Simulation summary

Within DFT-PBEsol, rhombohedral Cl6K2RbSc in #148 is found to have a cell volume V (hexagonal axes) of 940.8 Å³ and a number of atoms in the cell of 30. Within SevenNet-l3i5 (machine-learned potential), tetragonal AlGaIn2Pt12 in #139 is found to have a cell volume V of 510.1 Å³ and a number of atoms in the cell of 32. hexagonal ordered HfI1.5Br1.5 in #189 was studied in r²SCAN+rVV10, where its unit cell volume equals 279.5 Å³ and its number of atoms in the cell equals 8. triclinic potassium dimolybdate in #2 was studied in DFT-PBEsol, where its volume of the conventional unit cell equals 348.3 Å³ and its number of formula units Z equals 2. Within TM, ScAgSe2 in P-421m is found to have a cell volume V (Z = 2) of 169.9 Å³. Within DFT-PBEsol, tetragonal Au4PtSc5 in #123 is found to have a unit cell volume (10 atoms) of 185.8 Å³. orthorhombic AsCd2Cs4Mg2Sb3 in #42 was studied in PET-OMat-S (machine-learned potential), where its cell volume V equals 1757 Å³ and its number of formula units Z equals 4. Within DFT-r2SCAN, SrCuAs2 in P4/nmm is found to have a unit-cell volume (8 atoms) of 173.4 Å³ and a volume per atom of 21.67 Å³. Bi6O8S in R-3 was studied in DFT-HSE06, where its volume of the unit cell (hexagonal axes) equals 868.0 Å³, its number of formula units Z equals 3 and its volume per atom equals 19.29 Å³. Within DFT-r2SCAN, LuFe2GeC in Cmcm is found to have a volume of the conventional unit cell of 273.0 Å³ and a number of formula units Z of 4. Within DFT-HSE06, hexagonal AlN2Nb4Zn in #187 is found to have a cell volume (Z = 1) of 112.3 Å³. Within DFT-HSE06, delta-titanium hydride is found to have a unit cell volume (Z = 4) of 84.12 Å³. w-boron nitride in #186 was studied in DFT-PBEsol, where its unit-cell volume equals 23.54 Å³, its number of atoms in the cell equals 4 and its volume per atom equals 5.886 Å³. rhombohedral AgNa3S2Se6Y4 in #166 was studied in DFT-r2SCAN, where its unit cell volume (hexagonal axes) equals 1178 Å³, its number of atoms in the cell equals 48 and its volume per atom equals 24.55 Å³. tetragonal Ba2Ge2S7Zn in #113 was studied in DFT-r2SCAN, where its conventional cell volume (Z = 2) equals 654.7 Å³. Within r²SCAN+rVV10, Ni2In-type GaMnPt is found to have a cell volume of 89.46 Å³, a number of formula units Z of 2 and a volume per atom of 14.91 Å³.